{"formula": "orthorhombic GaInSeTe", "sg": "Fmmm", "xc": "DFT-PBE", "unit cell volume [Å³]": 934.4, "number of formula units Z": 8}
{"formula": "Au2Al", "sg": "Fmmm", "xc": "DFT (r2SCAN)", "volume of the conventional unit cell (12 atoms) [Å³]": 198.6}
{"formula": "monoclinic BiBr6Cs2Tl", "sg": "C2/m", "xc": "r²SCAN+rVV10", "conventional cell volume [Å³]": 788.8, "number of formula units Z": 2}
{"formula": "hexagonal LaMg2P3Zn", "sg": "P63/mmc", "xc": "DFT (r2SCAN)", "cell volume V (14 atoms) [Å³]": 318.4, "volume per atom [Å³]": 22.74}